Simulation summary

We ran derived from HSE06, and from the study of self-trapping (r²SCAN, with the carrier's self-interaction removed), with any spin-orbit correction on Cs$_8$(NO$_2$)(N$_3$)$_7$ [Pmm2] and found that its theoretical band gap, with any spin-orbit shift, less the depth of the self-trapped hole's level is 1.34 eV.